compound & symmetry & theory & result & experimental value \\
\hline
Sn2Cs3Br7 & I4/mmm & r2SCAN+rVV10 & density ρ 4.09 g/cm^3; decomposition energy ΔE_d (compound minus competing phases) 9 meV atom⁻¹; E_coh 3.10 eV/atom & - \\
Cs2OsO4 & P63/mcm & r2SCAN & volume 20.3 A^3/atom & - \\
CuKF4 & I4/mcm & r2SCAN & density ρ 3.24 g/cm^3; decomposition energy ΔE_d (compound minus competing phases) 23 meV atom⁻¹; E_coh 3.51 eV/atom & - \\
ZrTe2 (zirconium ditelluride) & P6_3mc & r2SCAN+D4 & net magnetization 0.00 Bohr magnetons per atom & - \\
PdRb2Sb2 & Cmcm & r2SCAN & density ρ 4.78 g/cm^3; decomposition energy ΔE_d (compound minus competing phases) -54 meV atom⁻¹; E_coh 2.73 eV/atom & - \\
CdV3N & Pm-3m & PBEsol & frequency of the lowest Γ-point optical mode (negative values denote imaginary frequencies) 147.4 1/cm & - \\
Th2GeAs & P4/mmm & r2SCAN & E_form -1.28 eV/atom & - \\
CrO3 (chromium(VI) oxide) & Cm & r2SCAN+rVV10 & E_form -1.59 eV/atom & CrO3 (Ama2): formation enthalpy -587.01 kJ/mol (298 K) \\